First-principles data

At the DFT (r2SCAN) level, Ru$_{6}$MgAs$_{4}$ (#187) shows a mean Bader charge (Mg) of 1.65 e, a mean Bader charge (Ru) of -0.12 e and a mean Bader charge (As) of -0.24 e.

At the r2SCAN+rVV10 level, AgCuCs$_{4}$As$_{2}$ (#12) shows an electron density of states mass of 0.67 m_e, an effective density of conduction states at 300 K of 1.4e+19 per cm³, a distance to the next conduction band of 0.87 eV, a hole mass of 1.7 m_e, a hole density of states mass of 1.6 m_e and an effective density of valence states at 300 K of 5.3e+19 per cm³.

At the HISS level, the (110) NbK$_{3}$Se$_{2}$Te$_{2}$ surface (#42) (12.1 Å thick) shows a calculated smallest direct gap of 2.420 eV.

According to r2SCAN with HSE06 band edges, a $\mathrm{Cu_{Zr}}$ center in ZrCuNaS$_{3}$ (#63) has a unpaired electrons (charge -2) of 1 and a unpaired electrons (charge -3) of 0.00.

At the r2SCAN+U+rVV10 level, SnMn$_{5}$O$_{12}$ (#12) (absolute temperature 600 K) shows a lattice thermal conductivity (a) of 27 W/(m K), a lattice thermal conductivity (b) of 26 W/(m K) and a lattice thermal conductivity (c) of 1.7 W/(m K).

At the DFT (r2SCAN) level, Co$_{8}$Mg (#139) shows a bulk modulus of 174 GPa.

At the r2SCAN+U level, W$_{2}$Fe$_{2}$Ca$_{3}$O$_{12}$ (#6) shows a nearest neighbours (W–O) of 1.83 Å, a nearest neighbours (Fe–O) of 1.99 Å and a nearest neighbours (Ca–O) of 2.31 Å.

At the r2SCAN shifted to the HSE06 gap level, ZnMg$_{30}$CaO$_{32}$ (#123) shows a refractive index at long wavelengths of 1.70, an electronic permittivity of 2.90, a refractive index at 589 nm of 1.72, a birefringence at long wavelengths of 0.001, a birefringence at 589 nm of 0.001 and a Abbe number of 65.

According to r2SCAN+U, NiMgP$_{2}$O$_{7}$ (#5) has a bulk modulus of 140 GPa.

At the r2SCAN+U level, Sr2ScWO6 (P-1) shows a magnetic moment of 0.0 μB per atom.

At the r2SCAN's bands fitted to HSE06's (with spin-orbit coupling) level, ordered Mg$_{0.5}$Zn$_{0.5}$Te$_{0.5}$Se$_{0.5}$ (#29) (temperature: 900, bands: hse06, carriers: electrons, doping: 19) shows a band gap of the bands used, in HSE06 with spin-orbit coupling of 2.54 eV.

At the r2SCAN with spin–orbit coupling level, free holes in zinc hexafluoroarsenate (#2) (remark: The holes are so heavy that they may hop rather than move in bands, which the calculation assumes) shows a Seebeck coefficient at 600 K (doping 1e+18 per cm³) of 853 μV/K, a Seebeck coefficient at 600 K (doping 1e+19 per cm³) of 655 μV/K, a Seebeck coefficient at 600 K (doping 1e+20 per cm³) of 457 μV/K and a Seebeck coefficient at 600 K (doping 1e+21 per cm³) of 258 μV/K.

According to r2SCAN+rVV10, PNF2 (Cmc21) has a magnetic moment of 0.0 μB per atom.

According to DFT (r2SCAN), ordered CaZr$_{0.5}$Ti$_{0.5}$GeO$_{5}$ (#2) (absolute temperature 600 K) has a cubic forces at classical thermal displacements percent of harmonic of 22, a four phonon percent of heat carrying phonons scattering of 21 and a tunnelling percent of conductivity of 43.

At the r2SCAN+rVV10 level, HgSn4Br8 (C2/m) shows a formation energy of -0.7 eV per atom.

According to r2SCAN+rVV10, La$_{7}$Br$_{12}$Cl (#148) has an elastic constant (C15) of -3.9 GPa.

At the HSE06+D3(BJ) level, PtTiS$_{2}$Se$_{2}$ (#164) (at a pressure of 6 GPa) shows a lowest optical phonon at the zone centre (negative if imaginary) of 64.95 cm⁻¹.

According to DFT (r2SCAN), GaRbPH (#156) (absolute temperature 300 K) has a cubic forces at classical thermal displacements percent of harmonic of 21, a four phonon percent of heat carrying phonons scattering of 15 and a tunnelling percent of conductivity of 3.

At the r2SCAN+rVV10 level, AgLa$_{6}$Te$_{5}$ (#12) shows a states at the Fermi level per eV per atom of its element (Ag 4d) of 0.037, a states at the Fermi level per eV per atom of its element (La 5d) of 0.82, a states at the Fermi level per eV per atom of its element (La 4f) of 0.14, a states at the Fermi level per eV per atom of its element (Te 5s) of 0.006 and a states at the Fermi level per eV per atom of its element (Te 5p) of 0.078.

According to r2SCAN shifted to the HSE06 gap, Ac$_{2}$O$_{5}$C (#63) has a refractive index at 589 nm (along a) of 1.80, a refractive index at 589 nm (along b) of 1.88 and a refractive index at 589 nm (along c) of 1.86.

According to DFT (r2SCAN), CuSr$_{2}$Si$_{2}$O$_{7}$ (#113) has a gap slope with pressure of -6.6 meV/GPa, a calculated gap slope with log volume of 0.63 eV, a calculated least direct gap slope with log volume of 0.83 eV, a log moment slope with log volume of 0.02 and a hydrostatic bulk modulus of 95.6 GPa.

At the DFT (r2SCAN) level, Hf3GeN (Cmcm) shows a field gradient Vzz (Ge) of 1.96 ×10²¹ V/m², a field gradient's asymmetry (Ge) of 0.25, a quadrupole coupling size (Ge) of 9.28 MHz, a highest NQR line (Ge) of 1.54 MHz, a field gradient Vzz (N) of -1.51 ×10²¹ V/m² and a field gradient's asymmetry (N) of 0.91.

At the r2SCAN+U level, V$_{3}$TiO$_{8}$ (#9) shows an electron mass (at 7° from the normal to the bc plane) of 2.0 m_e, an electron mass (along b) of 2.4 m_e and an electron mass (at 7° from c) of 12 m_e.

At the r2SCAN+rVV10 level, ordered Mg$_{0.25}$Cd$_{0.5}$Zn$_{0.25}$Te (#82) shows a vibrational free energy (50 K) of 21 meV/atom, a vibrational free energy (100 K) of 14 meV/atom, a vibrational free energy (200 K) of -14 meV/atom, a vibrational free energy (298 K) of -54 meV/atom, a vibrational free energy (600 K) of -220 meV/atom and a vibrational free energy (1000 K) of -499 meV/atom.